Simulation summary

rhombohedral K₂Cd(SeO₃)₂ (R3̄m), oxygen vacancy defect, in the growth limit that most favours this defect by r²SCAN with HSE06 band edges → formation energy with Fermi level in mid gap 1.44 eV
KLaS2 (R-3m), interstitial H, in the growth that favours it most by r²SCAN+rVV10 with HSE06 band edges → formation energy with Fermi level in mid gap 1.42 eV
triclinic ordered GeSe₀.₈₇₅S₀.₁₂₅ (P1̄), sulfur interstitial, in the growth limit that most favours this defect by r²SCAN+rVV10 with HSE06 band edges (remark: further charges may be stable) → formation energy with Fermi level in mid gap 1.78 eV
tetragonal MgGa₂SnAs₄ (I4̄2m), gallium vacancy defect, in the growth limit that most favours this defect by r²SCAN+rVV10 with HSE06 band edges (remark: further charges may be stable) → formation energy with Fermi level in mid gap 1.93 eV
tetragonal Sr₄As₂O (I4/mmm), carbon substitutional on arsenic, in the growth limit that most favours this defect by r²SCAN+rVV10 with HSE06 band edges → formation energy with Fermi level in mid gap 2.58 eV
tetragonal SrCu₂O₄ (I4₁/a), copper vacancy defect, assuming phase equilibrium with the bulk decomposition products by r²SCAN with HSE06 band edges (remark: further charges may be stable) → formation energy with Fermi level in mid gap 3.04 eV
HgCd2S3 (Cmc21), N on S's site, site 8b at 0.17 0.34 0.12, in the growth that favours it most by r²SCAN+rVV10 with HSE06 band edges → formation energy with Fermi level in mid gap 4.04 eV
rhombohedral TlLuTe₂ (R3̄m), tellurium vacancy defect, in the growth limit that most favours this defect by r²SCAN+rVV10 with HSE06 band edges (remark: further charges may be stable) → formation energy with Fermi level in mid gap 2.50 eV
cubic In₇GeIrO₈ (F4̄3m), germanium vacancy defect, in the growth limit that most favours this defect by r²SCAN with HSE06 band edges → formation energy with Fermi level in mid gap 4.93 eV
monoclinic AgMg₂InSe₄ (Cm), lithium substitutional on magnesium, 2a site, fractional coordinates 0.23, 0, 0.58, growth limit where the defect forms most readily by r²SCAN+rVV10 with HSE06 band edges → formation energy with Fermi level in mid gap 0.25 eV
triclinic SrSbS₂F (P1̄), lithium substitutional on strontium, 2i, frac. coords. 0.23 0.48 0.11, growth conditions minimizing the defect's E_form by r²SCAN+rVV10 with HSE06 band edges (remark: further charges may be stable) → formation energy with Fermi level in mid gap 1.54 eV
Ta3N5 (Cmcm), Fe on Ta's site, site 8f at 0 0.13 0.56, in equilibrium with the phases into which the crystal would decompose by r²SCAN with HSE06 band edges (remark: further charges may be stable) → formation energy with Fermi level in mid gap 3.86 eV